Computed values

- As3Ge2Mg2P (C2, No. 5), p-type transport: r2SCAN+SOC absolute Seebeck coefficient S(T = 600 K) at doping level N = 1e+18 cm⁻³ 567 μV/K, absolute Seebeck coefficient S(T = 600 K) at doping level N = 1e+19 cm⁻³ 375 μV/K, absolute Seebeck coefficient S(T = 600 K) at doping level N = 1e+20 cm⁻³ 215 μV/K, absolute Seebeck coefficient S(T = 600 K) at doping level N = 1e+21 cm⁻³ 98 μV/K